Calculated properties

Calculations on Mg4Sc5Al (P4/mmm) with MACE-MPA-0 (machine-learned potential) yield a unit cell volume (10 atoms) of 223.7 Å³.
Calculations on Hf4CN3 (Pmmm) with SevenNet-l3i5 (machine-learned potential) yield a unit cell volume of 95.14 Å³, a number of atoms in the cell of 8 and a volume per atom of 11.89 Å³.
Calculations on Rb4Y3ScTe8 (R-3m) with r2SCAN+rVV10 yield a unit cell volume (hexagonal axes) of 1730 Å³, a number of formula units Z of 3 and a volume per atom of 36.04 Å³.
With MS2, we obtain for TiWMn4 (F-43m) a unit cell volume of 288.9 Å³ and a number of atoms in the cell of 24.
With r2SCAN+rVV10, we obtain for ZnSiAs2 (Pna2_1) a unit cell volume (16 atoms) of 340.2 Å³.
With r2SCAN+rVV10, we obtain for BiSbP (P-1) a unit cell volume of 172.3 Å³, a number of atoms in the cell of 6 and a volume per atom of 28.72 Å³.
With BEEF-vdW, we obtain for Hf5Au3 (P4/mmm) a unit cell volume (Z = 1) of 163.9 Å³.
Calculations on B4As3N (P-43m) with DFT-r2SCAN yield a unit cell volume of 92.07 Å³, a number of formula units Z of 1 and a volume per atom of 11.51 Å³.
With r2SCAN+U, we obtain for YMnF6 (C2/c) a unit cell volume of 420.2 Å³ and a number of formula units Z of 4.
With DFT-r2SCAN, we obtain for Cd2SiTe4 (I-4) a unit cell volume of 464.7 Å³ and a number of formula units Z of 2.
With DFT-PBEsol, we obtain for Hf15Co (Cmmm) a unit cell volume of 661.1 Å³ and a number of formula units Z of 2.
Calculations on Sn6S5Se (C2/m) with SevenNet-l3i5 (machine-learned potential) yield a unit cell volume (Z = 2) of 609.5 Å³.